[PET-OMat-S (machine-learned potential)] AlB2As3 [Cm]: unit cell volume = 203.7 Å³, number of atoms in the cell = 12, volume per atom = 16.97 Å³
[MACE-MPA-0 (machine-learned potential)] Rh2CuAl2 [P3m1]: cell volume V (Z = 1) = 76.72 Å³
[r2SCAN] NbCuTe2 [P21/m]: unit-cell volume (Z = 2) = 181.3 Å³
[PBEsol] HfZr5N6 [P-62m]: cell volume (Z = 1) = 154.2 Å³, volume per atom = 12.85 Å³
[r2SCAN] Cu2La [P6/mmm]: cell volume V = 61.84 Å³, number of formula units Z = 1, volume per atom = 20.61 Å³
[PET-OMATPES (a learned potential that was trained on r2SCAN), at its own relaxed structure and not DFT's] orthorhombic CaH2: unit cell volume (12 atoms) = 142.2 Å³
[PET-OMAD-S (machine-learned potential)] Ta2NbV2N5 [P3m1]: unit cell volume (Z = 1) = 98.11 Å³
[SevenNet-0 (machine-learned potential)] Br4F4K3Rb [Amm2]: unit cell volume = 635.1 Å³, number of formula units Z = 2
[r2SCAN] skutterudite NdRu4Sb12: volume of the unit cell = 812.3 Å³, number of formula units Z = 2
[r2SCAN+rVV10] OSeW [P312]: unit cell volume = 1156 Å³, number of formula units Z = 24
[r2SCAN] rhombohedral YOF [R-3m]: conventional cell volume (hexagonal axes, Z = 6) = 236.0 Å³
[r2SCAN] C2UZr [Fd-3m]: unit cell volume = 911.4 Å³, number of formula units Z = 16
[r2SCAN] NiAg2CuO4 [P2/m]: unit-cell volume = 91.97 Å³, number of atoms in the cell = 8, volume per atom = 11.50 Å³
[optPBE-vdW] GaCl [C2/m]: volume of the unit cell (Z = 4) = 230.6 Å³
[r2SCAN] Co2CuFe8 [C2/m]: unit-cell volume (Z = 2) = 255.6 Å³, volume per atom = 11.62 Å³
[r2SCAN] CrTc3Ti2 [Cmmm]: cell volume (Z = 2) = 169.6 Å³, volume per atom = 14.13 Å³